Calculated properties

Zr2TiNiIr2Al3 [Amm2] by r²SCAN => colour CIELAB (L*) 78, colour CIELAB (a*) 0.00, colour CIELAB (b*) 2, colour CIELAB (C*) 2
CeCm2O6 [P-3m1] by r²SCAN => net moment 12 μB per formula unit, magnetisation 1.17 T, spin polarisation at Fermi level 100 %
RbAgI2 [I-4m2], (100)-oriented surface, slab thickness = 6.7 Å by HSE (remark: doubtful: the cell's symmetry or starting geometry may have kept it from a lower structure) => surface ionization energy 5.1 eV
C20H22N4O6S2 [P-1] by r2SCAN+rVV10 => electron density of states mass 9.3 m_e, effective density of conduction states at 300 K 7.1e+20 per cm³, distance to the next conduction band 0.37 eV, hole density of states mass 23 m_e, effective density of valence states at 300 K 2.7e+21 per cm³, distance to the next valence band 0.39 eV
copper germanium sulphide [Imm2], under an applied pressure of 2.5 GPa by r²SCAN => lattice constant a 3.706 Å, lattice constant b 11.00 Å, lattice constant c 5.231 Å, density 4.608 g/cm³, mean distance to the nearest neighbour 2.227 Å, shortest distance from S to its first shell of neighbours 2.195 Å; vs experimental value: Cu2GeS3 (β, cubic, F-43m) at ambient pressure: density 4.45 g/cm³ (experimental)
Zr6NS [R32] by r²SCAN => plasma frequency 1.60 eV, rms Fermi velocity 1.81 ×10⁵ m/s, resistivity times mean free path 36.9 ×10⁻¹⁶ Ω m², lowest plasma frequency 1.43 eV, highest plasma frequency 1.68 eV, resistivity times mean free path along best axis 34.7 ×10⁻¹⁶ Ω m²
ZrNi3Si2 [C2/m] by r²SCAN => shear modulus 89.0 GPa, Young's modulus 231 GPa, Poisson ratio 0.30, density 6.89 g/cm³, hydrostatic bulk modulus 191 GPa, universal anisotropy index 0.34
MoRh6Pd [P4/mmm] by r²SCAN => formation energy -0.1 eV/atom
CeTa3O9 [C2/m] by r2SCAN+U => electrons per atom (filled shells, O 2p) 4.9, band centre from the valence band top (filled shells, O 2p) -4.61 eV
Cu2SnCl6 [R3], -3% biaxial strain in the (0001) plane by rVV10 => lowest optical phonon at the zone centre (negative if imaginary) 60.87 cm⁻¹
ZrIr3(100) (Pm-3m) on a PaAs(100) (Fm-3m) substrate by r2SCAN+rVV10 => work of separation 5.12 J/m², shortest distance across 2.73 Å, contact potential 1.85 eV
KAcSnSe3 [P21/m] by r2SCAN+rVV10 => electrons per atom (filled shells, K 3p) 6.0, band centre from the valence band top (filled shells, K 3p) -13.80 eV, electrons per atom (filled shells, Ac 6d) 1.8, electrons per atom (filled shells, Ac 5f) 0.4, band centre from the valence band top (filled shells, Ac 5f) -2.09 eV, electrons per atom (filled shells, Sn 5s) 1.7